Computed values

When a random solid solution of ZnₓCa₁₋ₓSe (x = 0.933) (F4̄3m) is calculated with HSE06, the calculated SOC-corrected band gap is 2.33 eV and the calculated bowing constant of the band gap is 1.38 eV. When the Ir-Ga compound IrGa (C2/m) is calculated with r2SCAN, the calculated SOC-corrected band gap is 0.00 eV. We ran HSE06 on a random solid solution of AgIn(Se₁₋ₓSₓ)₂ (x = 0.896) (I4̄2d) and found that its calculated SOC-corrected band gap is 1.40 eV and its calculated bowing constant of the band gap is 0.05 eV. We ran r2SCAN on platinum indium arsenide (Pt₅InAs) (P4/mmm) and found that its calculated SOC-corrected band gap is 0.00 eV. We ran HSE06 on Ga1 Sb1 Te2 (R3̄m) and found that its calculated SOC-corrected band gap is 0.00 eV. When neptunium plutonium sulfide (NpPu₃S₄) (Pm3̄m) is calculated with r2SCAN, the calculated SOC-corrected band gap is 0.00 eV. We ran r2SCAN+rVV10 on Fe1 O1 Te1 (Pmma) and found that its calculated SOC-corrected band gap is 0.00 eV. We ran HSE06 on CaMg6ZnO8 (P4/mmm) and found that its calculated SOC-corrected band gap is 4.80 eV. When francium silver chloride (FrAgCl₃) (Pm3̄m) is calculated with r2SCAN+rVV10, the calculated SOC-corrected band gap is 0.00 eV. When a random solid solution of BaₓCa₁₋ₓWO₄ (x = 0.5) (C2/c) is calculated with HSE06, the calculated SOC-corrected band gap is 5.97 eV and the calculated bowing constant of the band gap is 0.09 eV. When the Mo-Rh-Sn compound MoRh₆Sn (P4/mmm) is calculated with r2SCAN, the calculated SOC-corrected band gap is 0.00 eV. We ran r2SCAN on the Ni-Ir-Ga compound NiIrGa₂ (P4/mmm) and found that its calculated SOC-corrected band gap is 0.00 eV. We ran HSE06 on Ba2CuAuN (P21/m) and found that its calculated SOC-corrected band gap is 0.00 eV. We ran r2SCAN+rVV10 on the In-Bi compound In₄Bi₅ (C2/m) and found that its calculated SOC-corrected band gap is 0.00 eV. We ran r2SCAN on the Ta-Mn-Rh compound TaMnRh₂ (I4/mmm) and found that its calculated SOC-corrected band gap is 0.00 eV. When the Sc-Ir-Cu compound Sc₆Ir₅Cu (Immm) is calculated with r2SCAN, the calculated SOC-corrected band gap is 0.00 eV. When rock-salt ScSb (Fm3̄m) is calculated with r2SCAN+rVV10, the calculated SOC-corrected band gap is 0.00 eV. We ran r2SCAN+rVV10 on Ag1 Cu1 Sn1 Te4 Zn1 (I4̄) and found that its calculated SOC-corrected band gap is 0.00 eV. When Ge1 Pd1 Te1 (P2₁3) is calculated with HSE06, the calculated SOC-corrected band gap is 0.00 eV. When scandium tantalum carbide (ScTaC₂) (R3̄m) is calculated with HSE06, the calculated SOC-corrected band gap is 0.00 eV. When ordered Ba₀.₇₅Sr₀.₂₅TiO₃ (I4mm) is calculated with HSE06, the calculated SOC-corrected band gap is 3.32 eV. We ran r2SCAN+rVV10 on BaCaCuSb2 (Cmc21) and found that its calculated SOC-corrected band gap is 0.00 eV. We ran HSE06 on a random solid solution of ScNbₓTa₁₋ₓO₄ (x = 0.35) (P2/c) and found that its calculated SOC-corrected band gap is 5.36 eV and its calculated bowing constant of the band gap is 1.01 eV. When the Ba-Ag-Bi compound BaAgBi₃ (Pmn2₁) is calculated with r2SCAN+rVV10, the calculated SOC-corrected band gap is 0.00 eV.